Simulation summary

| Crystal | Space group | Method | Remark | Result | expt. |
|---|---|---|---|---|---|
| triclinic WLi4O5 | P-1 | r²SCAN+U, harmonic | - | first phononic bandgap edge ratio f_upper/f_lower from r2SCAN+U (1 when there is no gap) 1; vibrational zero-point energy at the r2SCAN+U level 72.6 meV atom⁻¹; vibrational contribution to the entropy at T = 298 K from r2SCAN with a Hubbard U correction 163 J/(mol K) | - |
| MoMnSb | F-43m | DFT-r2SCAN | - | energy above hull (E_hull) 284 meV atom⁻¹; crystal binding energy relative to isolated atoms 3.67 eV/atom; N(E_F) 0.07 per eV per atom; bare Sommerfeld coefficient 0.48 mJ/(mol K²); density 8.87 g/cm³; DFT+SOC formation energy 0.131 eV/atom | - |
| a-Fe3Ge2 | - | DFT-r2SCAN | a learned potential made the glass; some cells are partly ordered | S_vib(300 K) 4.04 k_B per atom; ZPVE 31.7 meV atom⁻¹ | - |
| tetragonal CuO | P4_2/m | r²SCAN+U, quasi-harmonic to first order, at constant pressure, with the electrons' part, if any | - | r2SCAN+U isobaric heat capacity at room temperature 40.0 J/(mol K) | CuO (C2/c): heat capacity = 44.4 J/(mol K) (298 K) |
| tetragonal Zn2PtNi | P4/mmm | DFT-r2SCAN | - | energy above hull (E_hull) 12 meV atom⁻¹; crystal binding energy relative to isolated atoms 3.76 eV/atom; N(E_F) 0.29 per eV per atom; bare Sommerfeld coefficient 2.76 mJ/(mol K²); density 12.3 g/cm³; DFT+SOC formation energy -0.427 eV/atom | - |
| orthorhombic GaSc4N5 | Immm | DFT-PBEsol | - | frequency of the lowest Γ-point optical mode (negative values denote imaginary frequencies) 87.38 cm-1; mean coefficient of linear thermal expansion at room temperature 9.862 ppm/°C; overall Grueneisen parameter (T = 300 K) 2.144; heat capacity C_p at room temperature 196.1 J/(mol K); absolute entropy at 298.15 K 172.4 J/(mol K) | - |
| orthorhombic CoSi2 | Cmce | DFT-r2SCAN | - | energy above hull (E_hull) 61 meV atom⁻¹; crystal binding energy relative to isolated atoms 5.03 eV/atom; N(E_F) 0.22 per eV per atom; bare Sommerfeld coefficient 1.56 mJ/(mol K²); density 5.21 g/cm³ | CoSi2 (CaF2 type, Fm-3m): density = 4.92 g/cm³; CoSi2 (Fm-3m): cohesive energy = 341.1 kcal/mol (latent heat of sublimation), Sommerfeld coefficient = 3.69 mJ/(mol K²) (low-temperature specific heat) |
| NbCo4Ag | F-43m | PBEsol+DMFT | - | Sommerfeld parameter γ 45.342 mJ/(mol K²) | - |
| tetragonal GaCuMg2Te4 | I-42m | DFT-PBEsol | - | frequency of the lowest Γ-point optical mode (negative values denote imaginary frequencies) 50.47 cm-1; mean coefficient of linear thermal expansion at room temperature 5.927 ppm/°C; overall Grueneisen parameter (T = 300 K) 0.603; heat capacity C_p at room temperature 190.40 J/(mol K); absolute entropy at 298.15 K 320.64 J/(mol K) | - |
| Cr3Si-type RhNb3 | - | DFT-PBEsol | - | mean coefficient of linear thermal expansion at room temperature 5.675 ppm/°C; overall Grueneisen parameter (T = 300 K) 1.550; heat capacity C_p at room temperature 97.60 J/(mol K); absolute entropy at 298.15 K 133.24 J/(mol K) | - |
| orthorhombic Rh8SbTe2 | Immm | DFT-r2SCAN | - | energy above hull (E_hull) 92 meV atom⁻¹; crystal binding energy relative to isolated atoms 4.76 eV/atom; N(E_F) 0.86 per eV per atom; bare Sommerfeld coefficient 22.2 mJ/(mol K²); density 11.25 g/cm³; DFT+SOC formation energy -0.144 eV/atom | - |
| Sr2PdSn2O8 | C2/m | DFT-r2SCAN | - | lattice vibrational entropy at 50 K 18 J/(mol K); lattice vibrational entropy at 100 K 66 J/(mol K); lattice vibrational entropy at 200 K 170 J/(mol K); lattice vibrational entropy at 298 K 260 J/(mol K); lattice vibrational entropy at 600 K 456 J/(mol K); lattice vibrational entropy at 1000 K 615 J/(mol K) | - |